Simulation summary

Crystal & Space group & Method & Remark & Result \\
\hline
O6 Sb2 U1 & C2/m, monoclinic & r2SCAN with spin–orbit coupling & The undoped crystal's own electrons and holes change the coefficient by 10 μV/K or more up to 10¹⁸ per cm³ at 900 K, and the second set's often at heavier doping and lower temperature too. Those values hang on the gap, and on giving electrons and holes the same relaxation time. r2SCAN usually makes a gap too narrow. HSE06 gives these bands a gap of 2.43 eV & undoped Seebeck coefficient (best conducting, 900 K) 711 μV/K; undoped Seebeck coefficient (second, 900 K) 664 μV/K; undoped Seebeck coefficient (third, 900 K) 724 μV/K \\
SbSiTe3 & R-3 & HSE06 with spin–orbit coupling & - & undoped Seebeck coefficient (a, 600 K) -410 μV/K; undoped Seebeck coefficient (a, 900 K) -226 μV/K; undoped Seebeck coefficient (c, 600 K) 326 μV/K; undoped Seebeck coefficient (c, 900 K) 238 μV/K \\
SiAs2Te4 & R-3m & r2SCAN with spin–orbit coupling & The undoped crystal's own electrons and holes change the coefficient by 10 μV/K or more up to 10²⁰ per cm³ at 300 K, up to 10²⁰ at 600 K and up to 10²¹ at 900 K, and the second set's often at heavier doping and lower temperature too. Those values, of which some even have their sign reversed, hang on the overlap, and on giving electrons and holes the same relaxation time. r2SCAN can close a real gap. HSE06 gives these bands a gap of 0.02 eV & undoped Seebeck coefficient (a, 600 K) -28 μV/K; undoped Seebeck coefficient (c, 600 K) 82 μV/K \\
Ga1 In1 Te4 Zn1 & I$\bar{4}$, tetragonal & HSE06 with spin–orbit coupling & - & undoped Seebeck coefficient (900 K) -312 μV/K \\
In2Te5 & I4/m & HSE06 with spin–orbit coupling & - & undoped Seebeck coefficient (900 K) -251 μV/K \\
Rb2 S3 & Cmc2$_{1}$, orthorhombic & r2SCAN with spin–orbit coupling & - & undoped Seebeck coefficient (a, 900 K) -924 μV/K; undoped Seebeck coefficient (b, 900 K) -591 μV/K; undoped Seebeck coefficient (c, 900 K) -775 μV/K \\
Nb1 Pt2 Sn2 Y1 & Pmn2$_{1}$, orthorhombic & r2SCAN with spin–orbit coupling & The undoped crystal's own electrons and holes change the coefficient by 10 μV/K or more up to 10¹⁸ per cm³ at 600 K and up to 10¹⁹ at 900 K, and the second set's often at heavier doping and lower temperature too. Those values, of which some even have their sign reversed, hang on the gap, and on giving electrons and holes the same relaxation time. HSE06 gives these bands a gap of 0.93 eV & undoped Seebeck coefficient (300 K) -133 μV/K; undoped Seebeck coefficient (600 K) -87 μV/K; undoped Seebeck coefficient (900 K) -74 μV/K \\
Ca1 Cu1 Te3 Y1 & P2$_{1}$/m, monoclinic & r2SCAN with spin–orbit coupling & The undoped crystal's own electrons and holes change the coefficient by 10 μV/K or more up to 10¹⁸ per cm³ at 600 K and up to 10¹⁹ at 900 K, and the second set's often at heavier doping and lower temperature too. Those values, of which some even have their sign reversed, hang on the gap, and on giving electrons and holes the same relaxation time. r2SCAN usually makes a gap too narrow. HSE06 gives these bands a gap of 0.92 eV & undoped Seebeck coefficient (300 K) -167 μV/K; undoped Seebeck coefficient (600 K) -123 μV/K; undoped Seebeck coefficient (900 K) -106 μV/K \\
MgSb2Te4 & R-3m & r2SCAN with spin–orbit coupling & The undoped crystal's own electrons and holes change the coefficient by 10 μV/K or more up to 10¹⁸ per cm³ at 600 K and up to 10¹⁹ at 900 K, and the second set's often at heavier doping and lower temperature too. Those values, of which some even have their sign reversed, hang on the gap, and on giving electrons and holes the same relaxation time. r2SCAN usually makes a gap too narrow. HSE06 gives these bands a gap of 0.48 eV & undoped Seebeck coefficient (300 K) -202 μV/K; undoped Seebeck coefficient (600 K) -135 μV/K; undoped Seebeck coefficient (900 K) -144 μV/K \\
Hf1 Pt4 Sb4 Zr2 & I$\bar{4}$2m, tetragonal & HSE06 with spin–orbit coupling & - & undoped Seebeck coefficient (a, 600 K) -340 μV/K; undoped Seebeck coefficient (a, 900 K) -164 μV/K; undoped Seebeck coefficient (c, 600 K) -20 μV/K; undoped Seebeck coefficient (c, 900 K) -112 μV/K \\
As4 Hf1 Ni3 Pd1 Ti2 & Pm, monoclinic & r2SCAN with spin–orbit coupling & The undoped crystal's own electrons and holes change the coefficient by 10 μV/K or more up to 10²⁰ per cm³ at 300 K, up to 10²¹ at 600 K and up to 10²¹ at 900 K, and the second set's often at heavier doping and lower temperature too. Those values, of which some even have their sign reversed, hang on the overlap, and on giving electrons and holes the same relaxation time. r2SCAN can close a real gap. HSE06 gives these bands no gap & undoped Seebeck coefficient (third, 300 K) -26 μV/K; undoped Seebeck coefficient (third, 600 K) -62 μV/K; undoped Seebeck coefficient (third, 900 K) -87 μV/K \\
Cu1 N3 & I4$_{1}$/amd, tetragonal & r2SCAN with spin–orbit coupling & The undoped crystal's own electrons and holes change the coefficient by 10 μV/K or more up to 10¹⁸ per cm³ at 900 K, and the second set's often at heavier doping and lower temperature too. Those values hang on the gap, and on giving electrons and holes the same relaxation time. r2SCAN usually makes a gap too narrow. HSE06 gives these bands a gap of 2.03 eV & undoped Seebeck coefficient (600 K) -51 μV/K; undoped Seebeck coefficient (900 K) -24 μV/K \\
KCu2NbS4 & Ama2 & r2SCAN with spin–orbit coupling & - & undoped Seebeck coefficient (a, 900 K) 453 μV/K; undoped Seebeck coefficient (c, 900 K) -156 μV/K \\
K2 Pt1 Te2 & Immm, orthorhombic & r2SCAN with spin–orbit coupling & The undoped crystal's own electrons and holes change the coefficient by 10 μV/K or more up to 10¹⁹ per cm³ at 900 K, and the second set's often at heavier doping and lower temperature too. Those values, of which some even have their sign reversed, hang on the gap, and on giving electrons and holes the same relaxation time. r2SCAN usually makes a gap too narrow. HSE06 gives these bands a gap of 1.39 eV & undoped Seebeck coefficient (600 K) -538 μV/K; undoped Seebeck coefficient (900 K) -371 μV/K \\
As1 Ni1 Ta1 & Pnma, orthorhombic & r2SCAN with spin–orbit coupling & The undoped crystal's own electrons and holes change the coefficient by 10 μV/K or more up to 10²¹ per cm³ at 300 K, up to 10²¹ at 600 K and up to 10²¹ at 900 K, and the second set's often at heavier doping and lower temperature too. Those values hang on the overlap, and on giving electrons and holes the same relaxation time. r2SCAN can close a real gap. HSE06 gives these bands no gap & undoped Seebeck coefficient (300 K) 32 μV/K; undoped Seebeck coefficient (600 K) 22 μV/K; undoped Seebeck coefficient (900 K) 11 μV/K \\
As1 Cd1 Sb1 Sn1 & I2$_{1}$2$_{1}$2$_{1}$, orthorhombic & r2SCAN with spin–orbit coupling & The undoped crystal's own electrons and holes change the coefficient by 10 μV/K or more up to 10¹⁹ per cm³ at 300 K, up to 10¹⁹ at 600 K and up to 10²⁰ at 900 K, and the second set's often at heavier doping and lower temperature too. Those values, of which some even have their sign reversed, hang on the gap, and on giving electrons and holes the same relaxation time. r2SCAN usually makes a gap too narrow. HSE06 gives these bands a gap of 0.01 eV & undoped Seebeck coefficient (a, 300 K) -61 μV/K; undoped Seebeck coefficient (a, 600 K) -70 μV/K; undoped Seebeck coefficient (a, 900 K) -82 μV/K; undoped Seebeck coefficient (b, 300 K) -57 μV/K; undoped Seebeck coefficient (b, 600 K) -70 μV/K; undoped Seebeck coefficient (b, 900 K) -84 μV/K \\
ordered GaSb$_{0.75}$As$_{0.25}$ & P$\bar{4}$3m, cubic & HSE06 with spin–orbit coupling & - & undoped Seebeck coefficient (300 K) -142 μV/K; undoped Seebeck coefficient (600 K) -73 μV/K; undoped Seebeck coefficient (900 K) -50 μV/K \\
Ag3PO4 & Pmn21 & r2SCAN with spin–orbit coupling & The undoped crystal's own electrons and holes change the coefficient by 10 μV/K or more up to 10¹⁹ per cm³ at 600 K and up to 10²⁰ at 900 K, and the second set's often at heavier doping and lower temperature too. Those values, of which some even have their sign reversed, hang on the gap, and on giving electrons and holes the same relaxation time. r2SCAN usually makes a gap too narrow. HSE06 gives these bands a gap of 1.85 eV & undoped Seebeck coefficient (a, 600 K) -543 μV/K; undoped Seebeck coefficient (a, 900 K) -371 μV/K; undoped Seebeck coefficient (b, 600 K) -350 μV/K; undoped Seebeck coefficient (b, 900 K) -255 μV/K; undoped Seebeck coefficient (c, 600 K) -544 μV/K; undoped Seebeck coefficient (c, 900 K) -371 μV/K \\
YPd2Sb & Fm-3m & r2SCAN with spin–orbit coupling & The undoped crystal's own electrons and holes change the coefficient by 10 μV/K or more up to 10²¹ per cm³ at 300 K, up to 10²¹ at 600 K and up to 10²¹ at 900 K, and the second set's often at heavier doping and lower temperature too. Those values, of which some even have their sign reversed, hang on the overlap, and on giving electrons and holes the same relaxation time. HSE06 gives these bands no gap & undoped Seebeck coefficient (300 K) -6 μV/K; undoped Seebeck coefficient (600 K) -12 μV/K; undoped Seebeck coefficient (900 K) -15 μV/K \\
Ba3 N2 O1 Zn1 & P4/mmm, tetragonal & r2SCAN with spin–orbit coupling & The undoped crystal's own electrons and holes change the coefficient by 10 μV/K or more up to 10¹⁸ per cm³ at 600 K and up to 10¹⁹ at 900 K, and the second set's often at heavier doping and lower temperature too. Those values, of which some even have their sign reversed, hang on the gap, and on giving electrons and holes the same relaxation time. r2SCAN usually makes a gap too narrow. HSE06 gives these bands a gap of 1.21 eV & undoped Seebeck coefficient (300 K) -280 μV/K; undoped Seebeck coefficient (600 K) -178 μV/K; undoped Seebeck coefficient (900 K) -138 μV/K \\
Ag1 Cd1 Ga1 Te3 & Cm, monoclinic & HSE06 with spin–orbit coupling & - & undoped Seebeck coefficient (third, 300 K) -975 μV/K; undoped Seebeck coefficient (third, 600 K) -558 μV/K; undoped Seebeck coefficient (third, 900 K) -408 μV/K \\
Ag1 S1 Tl1 & Pnma, orthorhombic & r2SCAN with spin–orbit coupling & The undoped crystal's own electrons and holes change the coefficient by 10 μV/K or more up to 10¹⁸ per cm³ at 600 K and up to 10¹⁹ at 900 K, and the second set's often at heavier doping and lower temperature too. Those values, of which some even have their sign reversed, hang on the gap, and on giving electrons and holes the same relaxation time. r2SCAN usually makes a gap too narrow. HSE06 gives these bands a gap of 0.98 eV & undoped Seebeck coefficient (c, 600 K) 45 μV/K; undoped Seebeck coefficient (c, 900 K) 51 μV/K \\
ordered CdSe$_{0.2}$S$_{0.8}$ & R3m, rhombohedral & HSE06 with spin–orbit coupling & - & undoped Seebeck coefficient (900 K) -667 μV/K \\
As1 Ir1 P1 & P2$_{1}$/c, monoclinic & HSE06 with spin–orbit coupling & - & undoped Seebeck coefficient (best conducting, 600 K) 820 μV/K; undoped Seebeck coefficient (best conducting, 900 K) 594 μV/K; undoped Seebeck coefficient (second, 600 K) 751 μV/K; undoped Seebeck coefficient (second, 900 K) 556 μV/K; undoped Seebeck coefficient (third, 600 K) -64 μV/K; undoped Seebeck coefficient (third, 900 K) 3 μV/K \\